DFT results

Formula & Symmetry & Functional & Result \\
\hline
LaAgAl$_2$Si & I4mm & r2SCAN & colour CIELAB (L*) 78; colour CIELAB (a*) 3; colour CIELAB (b*) -3; colour CIELAB (C*) 4 \\
Ba$_4$Pd$_3$Zn & Pmm2 & r2SCAN & colour CIELAB (L*) 72; colour CIELAB (a*) 0.00; colour CIELAB (b*) 0.00; colour CIELAB (C*) 0.00 \\
Mg$_3$ZnGa$_2$ & Ibam & r2SCAN & colour CIELAB (L*) 89; colour CIELAB (a*) -3; colour CIELAB (b*) -3; colour CIELAB (C*) 4 \\
La$_3$Ni$_7$Ga$_4$ & C2/m & r2SCAN & colour CIELAB (L*) 79; colour CIELAB (a*) 0.00; colour CIELAB (b*) 2; colour CIELAB (C*) 2 \\
La$_2$Rh$_3$IrGe$_4$ & P-4m2 & r2SCAN & colour CIELAB (L*) 72; colour CIELAB (a*) 5; colour CIELAB (b*) -2; colour CIELAB (C*) 5 \\
Ni2Cu5Ga & Pbam & r2SCAN & colour CIELAB (L*) 85; colour CIELAB (a*) 0.00; colour CIELAB (b*) 6; colour CIELAB (C*) 6 \\
TaWAl$_2$ & Pm & r2SCAN & colour CIELAB (L*) 78; colour CIELAB (a*) -1; colour CIELAB (b*) 3; colour CIELAB (C*) 3 \\
BaPd2Ga2Al & Cmcm & r2SCAN & colour CIELAB (L*) 78; colour CIELAB (a*) 2; colour CIELAB (b*) 1; colour CIELAB (C*) 3 \\
YbFe$_4$Ge$_2$ & P4$_2$/mnm & r2SCAN & colour CIELAB (L*) 76; colour CIELAB (a*) 2; colour CIELAB (b*) 5 \\
ThRhSn & P-62m & r2SCAN & colour CIELAB (L*) 76; colour CIELAB (a*) 3; colour CIELAB (b*) 0.00; colour CIELAB (C*) 3 \\
Cu$_2$Au$_4$Ge & Cmmm & r2SCAN & colour CIELAB (L*) 85; colour CIELAB (a*) 1; colour CIELAB (b*) 9; colour CIELAB (C*) 9 \\
Ta2Nb5Al & I4/mmm & r2SCAN & colour CIELAB (L*) 83; colour CIELAB (a*) 3; colour CIELAB (b*) 12; colour CIELAB (C*) 12 \\